Computed values

formula & symmetry & method & result \\
\hline
Y11Ga20CrO48 & C2 & a learned potential, harmonic, at constant volume, without any electrons' part, on a structure that the potential relaxed and DFT didn't & constant-volume heat capacity C_V at 298 K (MLIP, harmonic approximation) 1488 J/(mol K) \\
SrPb2As2 & R-3m & r²SCAN+rVV10 & formation energy relative to the convex hull 0.0 meV atom⁻¹; cohesive energy 3.54 eV/atom; DOS at E_F 0.003 per eV per atom; γ_bare 0.040 mJ/(mol K²); ρ 7.22 g cm⁻³; E_form (SOC) -0.644 eV/atom \\
Ti₆Mo₂Al₃Co & Cmmm & PBEsol+DMFT & γ 29.35 mJ/(mol K²) \\
ScIr₃Si₇ & R-3c & r²SCAN, quasi-harmonic to first order, at constant pressure, with the electrons' part, if any & r2SCAN isobaric heat capacity at 300 K 240 J/(mol K) \\
W3MoGeSi7 & P4mm & PBEsol+DMFT & γ 1.97 mJ/(mol K²) \\
Mg3Mn2Ga7 & C2/c & DFT (r2SCAN) & formation energy relative to the convex hull 70 meV atom⁻¹; cohesive energy 2.74 eV/atom; DOS at E_F 0.41 per eV per atom; γ_bare 11.6 mJ/(mol K²); ρ 5.29 g cm⁻³ \\
LaYAgIn & F-43m & DFT (r2SCAN) & formation energy relative to the convex hull 34 meV atom⁻¹; cohesive energy 3.79 eV/atom; DOS at E_F 0.77 per eV per atom; γ_bare 7.24 mJ/(mol K²); ρ 6.74 g cm⁻³ \\
Y₃Ni₆Al₂ & Im-3m & r²SCAN, quasi-harmonic to first order, at constant pressure, with the electrons' part, if any & r2SCAN isobaric heat capacity at 300 K 265 J/(mol K) \\